First-principles data

| compound | space group | case | functional | minimum plasma energy over polarizations [eV] | intermediate-to-maximum principal plasma frequency ratio | spectral reflectance at 555 nm [%] | LSPR quality factor −ε′/ε″ (λ = 555 nm) | L* | a* (+ red, − green) |
|---|---|---|---|---|---|---|---|---|---|
| ZnIn22SnO32 | P-42m | wavelength: 555, thickness: 200 | PBEsol | 2.42 | 1 | 7 | 0.00 | 32 | 4 |